Simulation summary

Boltzmann equation in r²SCAN+rVV10 run on TlIn3P4 (P-43m, No. 215), temperature: 300 finished: isotropically averaged lattice contribution to the thermal conductivity at room temperature (vdW-corrected r2SCAN) = 21.3 W/m-K, minimum over directions of the lattice thermal conductivity κl at room temperature from r2SCAN Boltzmann transport = 21.28 W/m-K, ratio of maximum to minimum directional lattice thermal conductivity at room temperature from the Boltzmann transport equation with the r2SCAN functional = 1.00, mean ratio of phonon line width to phonon frequency at room temperature (DFT-BTE, r2SCAN) = 0.29 %, off-diagonal fraction κOD/κL at room temperature (BTE, r2SCAN) = 0.53 %